Simulation summary

Task: estimate the r2SCAN meta-GGA result for Ta2VO6 (space group P42/mnm) (remark: not the ground state).
Answer: unit cell volume 207.4 Å³ and number of atoms in the cell 18

Task: estimate the GGA-PBEsol result for ZrSi2N3 (space group P-3m1).
Answer: unit cell volume 55.44 Å³ and number of formula units Z 1